DFT results

r2SCAN+rVV10 predicts that Mn5Ge3 [P63/mcm, No. 193] has a bulk modulus K of 115 GPa.